Q: What does r²SCAN+rVV10 give for CrVO4 in Cc?
A: The unit cell volume is 235.4 Å³ and the number of atoms in the cell is 24.

Task: estimate the PBEsol result for AuCu2Zn in F222.
Answer: cell volume V (16 atoms) 212.9 Å³

Q: What does r²SCAN+U give for Na4AlCr3O8 in R-3m?
A: The cell volume (hexagonal axes) is 479.0 Å³, the number of atoms in the cell is 48 and the volume per atom is 9.980 Å³.

Task: estimate the r2SCAN result for Ba10CaLa in I4/mmm.
Answer: volume of the conventional unit cell 1435 Å³, number of atoms in the cell 24 and volume per atom 59.80 Å³

Task: estimate the r2SCAN result for ScCo2SiC in Cmcm.
Answer: conventional cell volume 237.4 Å³, number of atoms in the cell 20 and volume per atom 11.87 Å³

Task: estimate the r2SCAN result for Ca4GeN4 in P-1.
Answer: cell volume 273.6 Å³ and number of atoms in the cell 18

Task: estimate the r2SCAN result for Cu5Sn2S7 in C2.
Answer: unit cell volume (28 atoms) 545.7 Å³

Task: estimate the r²SCAN+rVV10 result for Sr2RhTaO6 in I4/m.
Answer: unit-cell volume (Z = 2) 248.0 Å³

Q: What does r2SCAN give for Sm3Ni4Si4I in I-4m2?
A: The unit cell volume (24 atoms) is 465.6 Å³.

Q: What does r²SCAN+rVV10 give for Na4Y3ScTe8 in R-3m?
A: The conventional cell volume (hexagonal axes, Z = 3) is 1463 Å³.

Q: What does PBEsol give for Sc2Rh3In2 in R-3m?
A: The volume of the unit cell (hexagonal axes, Z = 3) is 375.4 Å³ and the volume per atom is 17.88 Å³.

Task: estimate the r2SCAN result for YSbSe3 in P2_1/m.
Answer: cell volume V 294.8 Å³ and number of formula units Z 2

Task: estimate the MACE-MPA-0 (machine-learned potential) result for In2Ga3Sb5 in R3m.
Answer: unit cell volume (hexagonal axes) 969.2 Å³ and number of atoms in the cell 30

Task: estimate the PBEsol result for Cu2ZnGeTeSe3 in P1.
Answer: conventional cell volume 181.4 Å³ and number of formula units Z 1

Task: estimate the PET-OMat-S (machine-learned potential) result for Ga4PAs3 in Pc.
Answer: cell volume 368.6 Å³ and number of atoms in the cell 16

Task: estimate the HSE06 result for Sc3FeAg2 in Cmmm.
Answer: unit cell volume 443.1 Å³, number of atoms in the cell 24 and volume per atom 18.46 Å³

Task: estimate the r2SCAN result for SrTiGe3 in P63/mmc.
Answer: cell volume (10 atoms) 210.2 Å³

Q: What does r2SCAN give for Cs2OsCl2Br4 in I4/mmm?
A: The unit cell volume is 609.6 Å³ and the number of formula units Z is 2.

Task: estimate the HSE06 result for Lu3TaO4N2 in P2_1.
Answer: unit cell volume (20 atoms) 252.0 Å³

Q: What does PBEsol give for TiSn3O8 in Immm?
A: The unit cell volume (Z = 2) is 281.5 Å³.

Q: What does r2SCAN give for Eu3SnSeTe3 in R3m?
A: The volume of the unit cell (hexagonal axes) is 800.2 Å³ and the number of atoms in the cell is 24.

Q: What does PBEsol give for Ag4Sc4CdIn3Al4 in Immm?
A: The cell volume (Z = 2) is 601.2 Å³ and the volume per atom is 18.79 Å³.

Task: estimate the PBE result for HfSi3O8 in Immm.
Answer: cell volume V (24 atoms) 222.4 Å³

Task: estimate the LDA result for In2Ga2AlAs5 in Cm.
Answer: unit cell volume (20 atoms) 483.4 Å³ and volume per atom 24.17 Å³